Computed values

## V2CP MAX phase (P63/mmc)
r²SCAN results
mean Bader basin volume V_Bader of V: 8.2 Å^3
mean Bader basin volume V_Bader of C: 10.9 Å^3
mean Bader basin volume V_Bader of P: 16.6 Å^3

## strontium europium americium oxide (Sr2EuAmO6) (P2_1/c, No. 14)
r²SCAN results
mean Bader basin volume V_Bader of Sr: 17.1 Å^3
mean Bader basin volume V_Bader of Eu: 15.0 Å^3
mean Bader basin volume V_Bader of Am: 14.4 Å^3
mean Bader basin volume V_Bader of O: 15.1 Å^3

## Na-Cd-In compound NaCdIn2 (Cmcm, No. 63)
r²SCAN results
mean Bader basin volume V_Bader of Na: 10.4 Å^3
mean Bader basin volume V_Bader of Cd: 28.1 Å^3
mean Bader basin volume V_Bader of In: 32.0 Å^3

## LiPaSnS4 (Imma)
r2SCAN+rVV10 results
mean Bader basin volume V_Bader of Li: 4.4 Å^3
mean Bader basin volume V_Bader of Pa: 19.0 Å^3
mean Bader basin volume V_Bader of Sn: 21.4 Å^3
mean Bader basin volume V_Bader of S: 33.7 Å^3

## BaCu2CdF8 (I422)
r2SCAN+U results
mean Bader basin volume V_Bader of Ba: 22.9 Å^3
mean Bader basin volume V_Bader of Cu: 11.0 Å^3
mean Bader basin volume V_Bader of Cd: 13.6 Å^3
mean Bader basin volume V_Bader of F: 13.8 Å^3

## Tm-Pd-Sn compound TmPdSn (Pnma, No. 62)
r²SCAN results
mean Bader basin volume V_Bader of Tm: 16.3 Å^3
mean Bader basin volume V_Bader of Pd: 23.4 Å^3
mean Bader basin volume V_Bader of Sn: 24.2 Å^3

## La-Ni-Zn compound La2NiZn7 (P-4m2, No. 115)
r²SCAN results
mean Bader basin volume V_Bader of La: 22.8 Å^3
mean Bader basin volume V_Bader of Ni: 17.1 Å^3
mean Bader basin volume V_Bader of Zn: 17.9 Å^3

## Mg-In-Ga compound MgIn2Ga3 (C2/c, No. 15)
r²SCAN results
mean Bader basin volume V_Bader of Mg: 7.4 Å^3
mean Bader basin volume V_Bader of In: 26.0 Å^3
mean Bader basin volume V_Bader of Ga: 22.7 Å^3

## CsThSe2Cl (P21/m)
r2SCAN+rVV10 results
mean Bader basin volume V_Bader of Cs: 38.5 Å^3
mean Bader basin volume V_Bader of Th: 22.0 Å^3
mean Bader basin volume V_Bader of Se: 39.9 Å^3
mean Bader basin volume V_Bader of Cl: 38.0 Å^3

## yttrium cobalt gallium carbide (YCo2GaC) (Cmcm, No. 63)
r²SCAN results
mean Bader basin volume V_Bader of Y: 13.8 Å^3
mean Bader basin volume V_Bader of Co: 13.3 Å^3
mean Bader basin volume V_Bader of Ga: 15.1 Å^3
mean Bader basin volume V_Bader of C: 12.8 Å^3

## Y-Cu-Zn-In compound YCuZnIn (F-43m, No. 216)
r²SCAN results
mean Bader basin volume V_Bader of Y: 15.4 Å^3
mean Bader basin volume V_Bader of Cu: 18.4 Å^3
mean Bader basin volume V_Bader of Zn: 18.6 Å^3
mean Bader basin volume V_Bader of In: 22.4 Å^3

## Rh-Pd-Cu compound RhPd2Cu (R3m, No. 160)
r²SCAN results
mean Bader basin volume V_Bader of Rh: 14.6 Å^3
mean Bader basin volume V_Bader of Pd: 14.8 Å^3
mean Bader basin volume V_Bader of Cu: 11.6 Å^3

## Y-Sc-Ru-In compound YScRuIn (P4mm, No. 99)
r²SCAN results
mean Bader basin volume V_Bader of Y: 16.2 Å^3
mean Bader basin volume V_Bader of Sc: 11.4 Å^3
mean Bader basin volume V_Bader of Ru: 26.9 Å^3
mean Bader basin volume V_Bader of In: 30.4 Å^3

## copper tungsten telluride (Cu2WTe4) (I-42m, No. 121)
r2SCAN+rVV10 results
mean Bader basin volume V_Bader of Cu: 15.3 Å^3
mean Bader basin volume V_Bader of W: 18.4 Å^3
mean Bader basin volume V_Bader of Te: 36.4 Å^3

## potassium thallium bismuth iodide (K2TlBiI6) (R3, No. 146)
r2SCAN+rVV10 results
mean Bader basin volume V_Bader of K: 23.4 Å^3
mean Bader basin volume V_Bader of Tl: 32.6 Å^3
mean Bader basin volume V_Bader of Bi: 24.6 Å^3
mean Bader basin volume V_Bader of I: 55.7 Å^3

## Ti6PtAu (Pm-3)
r²SCAN results
mean Bader basin volume V_Bader of Ti: 12.3 Å^3
mean Bader basin volume V_Bader of Pt: 28.0 Å^3
mean Bader basin volume V_Bader of Au: 27.4 Å^3